[r²SCAN+rVV10] Cu3Ge(001) [Pmmn]/BaCu2Se2(100) [Pnma]: shortest distance across = 2.47 Å, interface dipole = -0.288 eV
[r²SCAN+rVV10] Ta3S2(010) [Aem2]/LiBr(100) [Fm-3m]: shortest distance across = 3.14 Å, interface dipole = -0.109 eV
[r²SCAN+rVV10] VN(100) [Fm-3m]/BaTiO3(100) [P4mm]: shortest distance across = 2.01 Å, interface dipole = -0.49 eV
[r²SCAN+rVV10] ZrSiS(001) [P4/nmm]/TiO2(112) [I4_1/amd]: shortest distance across = 3.02 Å, interface dipole = -0.68 eV
[r²SCAN+rVV10] TiRu(100) [Pm-3m]/NbP(001) [I4_1md]: shortest distance across = 2.43 Å
[r²SCAN+rVV10] Pt(110) [Fm-3m]/La2O3(110) [Ia-3]: shortest distance across = 2.06 Å, interface dipole = 3.13 eV
[r²SCAN+rVV10] TaAs(001) [I4_1md]/Bi2TeO6(010) [Cmce]: shortest distance across = 1.96 Å, interface dipole = 0.86 eV
[r²SCAN+rVV10] ZrTe(10-10) [P-6m2]/BeS(110) [F-43m]: shortest distance across = 3.61 Å, interface dipole = -0.02 eV
[r²SCAN+rVV10] Pt(100) [Fm-3m]/Sm2O2S(01-11) [P-3m1]: shortest distance across = 2.10 Å, interface dipole = 1.95 eV
[r²SCAN+rVV10] Bi(0001) [R-3m]/SnS(100) [Pnma]: shortest distance across = 3.58 Å, interface dipole = 0.04 eV
[r²SCAN+rVV10] P-3m1 NiTe2(0001) on C2/c Nb2O5(100): shortest distance across = 3.02 Å, interface dipole = -0.334 eV
[r²SCAN+rVV10] Sb(0001) [R-3m]/SiSe2(100) [Ibam]: shortest distance across = 3.64 Å, interface dipole = 0.16 eV
[r²SCAN+rVV10] Fm-3m TaC(100) on Pnma YScO3(001): shortest distance across = 2.03 Å, interface dipole = 0.66 eV
[r²SCAN+rVV10] TiSi(001) [Pnma]/RbN3(100) [I4/mcm]: shortest distance across = 2.12 Å, interface dipole = 1.37 eV
[r²SCAN+rVV10] C(110) [Fd-3m]/ZrO2(111) [Fm-3m]: shortest distance across = 1.41 Å
[r²SCAN+rVV10] Cu3Au(100) [Pm-3m]/SrWO4(001) [I4_1/a]: shortest distance across = 2.08 Å, interface dipole = 1.00 eV